DFT results

Q: What does SevenNet-l3i5 (machine-learned potential) give for EuOH [R$\bar{3}$m, No. 166]?
A: The heat of formation is -1.66 eV atom⁻¹.